formula, symmetry, theory, result
C₁₄H₁₅BrN₂O₂, C2, r2SCAN+rVV10, energy above the hull (EAH) 216 meV per atom; cohesive energy E_c 4.86 eV per atom; theoretical density 1.64 g/cm^3
LiCeAc₂S₅, Cmc2₁, DFT (r2SCAN), energy above the hull (EAH) 27 meV per atom; cohesive energy E_c 5.36 eV per atom; theoretical density 5.66 g/cm^3; SOC-corrected formation energy -2.312 eV per atom